{"compound": "Tl2CeP2S7", "space_group": "P21/c", "method": "AM05", "remark": "it relaxed far from the starting structure", "cell volume V (48 atoms) [Å³]": 1284, "volume per atom [Å³]": 26.76}
{"compound": "PrNi2SiGe", "space_group": "Cmcm, no. 63", "method": "PBEsol", "remark": "not the ground state", "volume of the unit cell (Z = 4) [Å³]": 311.6}
{"compound": "Na2LaReN4", "space_group": "C2, no. 5", "method": "PBEsol", "unit-cell volume (16 atoms) [Å³]": 279.1}
{"compound": "MnAs", "space_group": "P6_3/mmc, no. 194", "method": "PBEsol", "unit cell volume (Z = 2) [Å³]": 59.13}
{"compound": "HfTaAlC", "space_group": "P63mc", "method": "PET-OMAD-S (machine-learned potential)", "conventional cell volume (Z = 2) [Å³]": 120.6}
{"compound": "FrAgO", "space_group": "I4/mmm, no. 139", "method": "r2SCAN+rVV10", "unit cell volume (24 atoms) [Å³]": 655.2}
{"compound": "zinc blende AlP", "space_group": "F-43m, no. 216", "method": "GFN1-xTB (tight binding)", "cell volume V (8 atoms) [Å³]": 172.0}
{"compound": "Ba3(VO)2(PO4)4", "space_group": "P-1, no. 2", "method": "r²SCAN", "unit-cell volume (Z = 1) [Å³]": 381.5}
{"compound": "BaAgO2", "space_group": "P4/mmm, no. 123", "method": "SevenNet-l3i5 (machine-learned potential)", "conventional cell volume (4 atoms) [Å³]": 70.27}
{"compound": "Co3Pd", "space_group": "C2/m, no. 12", "method": "MACE-MPA-0 (machine-learned potential)", "cell volume [Å³]": 97.98, "number of atoms in the cell": 8}
{"compound": "Cr(OH)F", "space_group": "P2_12_12_1, no. 19", "method": "r2SCAN+U", "cell volume V (16 atoms) [Å³]": 154.9, "volume per atom [Å³]": 9.680}
{"compound": "alpha-Cd3TeO6", "method": "r²SCAN", "volume of the conventional unit cell (Z = 2) [Å³]": 251.0}
{"compound": "Ga3Al2As5", "space_group": "Imm2", "method": "PBEsol", "unit cell volume [Å³]": 454.8, "number of formula units Z": 2}
{"compound": "Hg5SSe2Te2", "space_group": "R3m, no. 160", "method": "Stillinger-Weber (force field)", "cell volume (hexagonal axes) [Å³]": 886.6, "number of formula units Z": 3}
{"compound": "Ti5Co", "space_group": "Cmmm, no. 65", "method": "MACE-MPA-0 (machine-learned potential)", "conventional cell volume (Z = 2) [Å³]": 185.9}
{"compound": "In4N2PAs", "space_group": "Cm, no. 8", "method": "MACE-MPA-0 (machine-learned potential)", "cell volume V (16 atoms) [Å³]": 340.0, "volume per atom [Å³]": 21.25}
{"compound": "Ba2V2Te2O11", "space_group": "P2_1/m, no. 11", "method": "r²SCAN", "unit cell volume [Å³]": 555.6, "number of atoms in the cell": 34}
{"compound": "Sr2HfGeO6", "space_group": "P4/mmm, no. 123", "method": "r²SCAN", "volume of the unit cell [Å³]": 125.8, "number of formula units Z": 1, "volume per atom [Å³]": 12.58}
{"compound": "LaRhGe3", "space_group": "I4mm, no. 107", "method": "PBEsol", "conventional cell volume [Å³]": 193.8, "number of formula units Z": 2, "volume per atom [Å³]": 19.38}
{"compound": "orthorhombic LaInO3", "space_group": "Pnma", "method": "r2SCAN+rVV10", "unit cell volume [Å³]": 265.8, "number of formula units Z": 4}
{"compound": "LuCuGe", "space_group": "P6_3mc, no. 186", "method": "PBE", "volume of the conventional unit cell (6 atoms) [Å³]": 108.4}
{"compound": "VGaO2", "space_group": "R-3m, no. 166", "method": "PET-OMAD-S (machine-learned potential)", "cell volume (hexagonal axes, 12 atoms) [Å³]": 128.8}
{"compound": "Ba4PbTe4S", "space_group": "R3m, no. 160", "method": "r2SCAN+rVV10", "cell volume (hexagonal axes) [Å³]": 1172, "number of formula units Z": 3}
{"compound": "LiLaSb2O7", "space_group": "I-4m2, no. 119", "method": "PET-OMAD-S (machine-learned potential)", "volume of the conventional unit cell [Å³]": 304.2, "number of atoms in the cell": 22}